DFT results

lanthanum palladium chromium oxide (LaPdCrO6) (space group #163) by r2SCAN shifted to the HSE06 gap → ordinary refractive index at 589 nm 3.28, refractive index along the c axis at 589 nm 3.00
RbTlZnBr4 (space group P21/m) by r2SCAN shifted to the HSE06 gap + SOC → refractive index along the b axis at 589 nm 1.93, refractive index at 589 nm nearly normal to the bc plane 1.94, principal refractive index at 589 nm (axis inclined 8° to c) 1.99
gold tin sulfide (Au2SnS3) (space group #36) by r2SCAN+rVV10 shifted to the HSE06 gap → na(589 nm) 2.70, refractive index along the b axis at 589 nm 2.93, refractive index along the c axis at 589 nm 2.87
YAuOSe (space group #67) by r2SCAN shifted to the HSE06 gap → na(589 nm) 3.49, refractive index along the b axis at 589 nm 4.30, refractive index along the c axis at 589 nm 3.01